| Compound | Space group | Theory | Result |
|---|---|---|---|
| monoclinic InMgF5 | C2/c, no. 15 | MACE-MPA-0 (machine-learned potential) | cell volume V 383.7 Å³; number of atoms in the cell 28 |
| Zn2HfTiN4 | P2/m | PET-OMat-S (machine-learned potential) | volume of the unit cell 85.92 Å³; number of formula units Z 1; volume per atom 10.74 Å³ |
| orthorhombic TiTa2ZrB4 | Pmm2, no. 25 | DFT (PBEsol) | cell volume 91.42 Å³; number of formula units Z 1 |
| LaPtGa3 | I4mm | AM05 | volume of the unit cell 195.7 Å³; number of formula units Z 2 |
| orthorhombic SnTiAg2O6 | Pmmn, no. 59 | r2SCAN+rVV10 | cell volume (Z = 4) 453.6 Å³ |
| rhombohedral In2PAs | R3m, no. 160 | DFT (PBEsol) | volume of the conventional unit cell (hexagonal axes) 642.8 Å³; number of formula units Z 6 |
| cubic Ni3Ir | Pm-3m, no. 221 | r2SCAN meta-GGA | conventional cell volume 45.73 Å³; number of atoms in the cell 4 |
| CuIn2PSe2 | I-4m2 | HSE06+D3 | volume of the conventional unit cell 289.1 Å³; number of atoms in the cell 12 |